First-principles data

Sm4Ge3S12 [R3c] by r²SCAN -> vibrational contribution to the entropy at 50 K 74 J/(mol K), vibrational contribution to the entropy at 100 K 205 J/(mol K), vibrational contribution to the entropy at 200 K 429 J/(mol K), vibrational contribution to the entropy at 298 K 593 J/(mol K), vibrational contribution to the entropy at 600 K 906 J/(mol K), vibrational contribution to the entropy at 1000 K 1144 J/(mol K)
Sc₂Ir [Fd3̄m] by r²SCAN -> vibrational contribution to the entropy at 50 K 13.5 J/(mol K), vibrational contribution to the entropy at 100 K 38.7 J/(mol K), vibrational contribution to the entropy at 200 K 79.2 J/(mol K), vibrational contribution to the entropy at 298 K 106.5 J/(mol K), vibrational contribution to the entropy at 600 K 157.2 J/(mol K), vibrational contribution to the entropy at 1000 K 195.0 J/(mol K)
Mg₂GaTaN₄ [Pmn2₁] by r²SCAN -> vibrational contribution to the entropy at 50 K 6.4 J/(mol K), vibrational contribution to the entropy at 100 K 28.0 J/(mol K), vibrational contribution to the entropy at 200 K 81.6 J/(mol K), vibrational contribution to the entropy at 298 K 131.2 J/(mol K), vibrational contribution to the entropy at 600 K 245.6 J/(mol K), vibrational contribution to the entropy at 1000 K 341.6 J/(mol K)
BiScO₄ [Cmmm] by r²SCAN -> vibrational contribution to the entropy at 50 K 7.2 J/(mol K), vibrational contribution to the entropy at 100 K 27.6 J/(mol K), vibrational contribution to the entropy at 200 K 75.6 J/(mol K), vibrational contribution to the entropy at 298 K 117.0 J/(mol K), vibrational contribution to the entropy at 600 K 208.2 J/(mol K), vibrational contribution to the entropy at 1000 K 281.4 J/(mol K)
o-Zr₃N₄ by r²SCAN -> vibrational contribution to the entropy at 50 K 7.0 J/(mol K), vibrational contribution to the entropy at 100 K 29.4 J/(mol K), vibrational contribution to the entropy at 200 K 81.9 J/(mol K), vibrational contribution to the entropy at 298 K 128.8 J/(mol K), vibrational contribution to the entropy at 600 K 232.4 J/(mol K), vibrational contribution to the entropy at 1000 K 317.1 J/(mol K)
Li₄Ta₃NbO₁₂ [R3] by r²SCAN -> vibrational contribution to the entropy at 50 K 16 J/(mol K), vibrational contribution to the entropy at 100 K 74 J/(mol K), vibrational contribution to the entropy at 200 K 222 J/(mol K), vibrational contribution to the entropy at 298 K 356 J/(mol K), vibrational contribution to the entropy at 600 K 654 J/(mol K), vibrational contribution to the entropy at 1000 K 896 J/(mol K)
ZnMnInS₄ [Imma] by r²SCAN -> vibrational contribution to the entropy at 50 K 20.3 J/(mol K), vibrational contribution to the entropy at 100 K 66.5 J/(mol K), vibrational contribution to the entropy at 200 K 151.9 J/(mol K), vibrational contribution to the entropy at 298 K 212.8 J/(mol K), vibrational contribution to the entropy at 600 K 329.7 J/(mol K), vibrational contribution to the entropy at 1000 K 417.2 J/(mol K)
KCdSb [P4/nmm] by r²SCAN+rVV10 -> vibrational contribution to the entropy at 50 K 25.5 J/(mol K), vibrational contribution to the entropy at 100 K 62.4 J/(mol K), vibrational contribution to the entropy at 200 K 109.8 J/(mol K), vibrational contribution to the entropy at 298 K 138.6 J/(mol K), vibrational contribution to the entropy at 600 K 190.5 J/(mol K), vibrational contribution to the entropy at 1000 K 228.6 J/(mol K)